{"formula": "zinc-blende GaP", "sg": "F-43m", "case": "Zn on Ga's site next to a vacancy of Ga", "xc": "HSE06", "remark": "the host may rearrange around Zn_Ga–v_Ga(-2); Zn_Ga–v_Ga can rearrange into a lower defect; another spin is within 0.1 eV", "net spin moment at charge -2 [μB]": 0}
{"formula": "wurtzite AlN", "sg": "P63mc", "case": "Ge on Al's site next to Mg on Al's site", "xc": "HSE06", "net spin moment at charge +1 [μB]": 1, "net spin moment at charge 0 [μB]": 0, "net spin moment at charge -2 [μB]": 0}
{"formula": "baddeleyite (zirconia)", "case": "substitutional Y on the Zr site paired with substitutional N on the O site", "xc": "HSE06", "net spin moment at charge +4 [μB]": 0, "net spin moment at charge +3 [μB]": 1, "net spin moment at charge +1 [μB]": 1, "net spin moment at charge -2 [μB]": 0}
{"formula": "quartz (silica)", "sg": "P3_221", "case": "interstitial F atom", "xc": "HSE06", "remark": "F_i(+1) can rearrange into a lower defect; F_i can rearrange into a lower defect", "net spin moment at charge +1 [μB]": 0}
{"formula": "α-gallium nitride", "case": "N interstitial paired with substitutional Sn on the Ga site", "xc": "HSE06", "net spin moment at charge +2 [μB]": 2, "net spin moment at charge +1 [μB]": 1, "net spin moment at charge 0 [μB]": 0}
{"formula": "m-hafnium oxide", "case": "substitutional F on the O site", "xc": "HSE06", "net spin moment at charge +1 [μB]": 0, "net spin moment at charge 0 [μB]": 1, "net spin moment at charge -1 [μB]": 0}
{"formula": "4H-silicon carbide", "case": "substitutional Mg on the Si site paired with substitutional Be on the Si site", "xc": "HSE06", "remark": "another spin is within 0.1 eV", "net spin moment at charge -1 [μB]": 1, "net spin moment at charge -2 [μB]": 0}
{"formula": "wurtzite ZnO", "sg": "P63mc", "case": "Sn on Zn's site next to a vacancy of Zn", "xc": "HSE06", "net spin moment at charge +2 [μB]": 2, "net spin moment at charge +1 [μB]": 1, "net spin moment at charge 0 [μB]": 0}
{"formula": "cuprite (cuprous oxide)", "case": "substitutional N on the O site paired with substitutional Cl on the O site", "xc": "HSE06", "remark": "Cl_O–N_O can rearrange into a lower defect", "net spin moment at charge +1 [μB]": 1, "net spin moment at charge 0 [μB]": 0}
{"formula": "zinc blende gallium arsenide", "case": "Ga monovacancy paired with substitutional Zn on the Ga site", "xc": "HSE06", "remark": "Zn_Ga–v_Ga(0) can rearrange into a lower defect; the host may rearrange around Zn_Ga–v_Ga(0); Zn_Ga–v_Ga can rearrange into a lower defect", "net spin moment at charge 0 [μB]": 2}
{"formula": "sinoite (disilicon dinitride oxide)", "case": "O-on-N antisite defect paired with substitutional B on the Si site", "xc": "HSE06", "net spin moment at charge +1 [μB]": 1, "net spin moment at charge 0 [μB]": 0, "net spin moment at charge -2 [μB]": 0}
{"formula": "cubic Y2O3", "sg": "Ia-3", "case": "Ca on Y's site next to N on O's site", "xc": "HSE06", "remark": "the host may rearrange around Ca_Y–N_O(+5); Ca_Y–N_O(+5) may not be converged", "net spin moment at charge +5 [μB]": 1}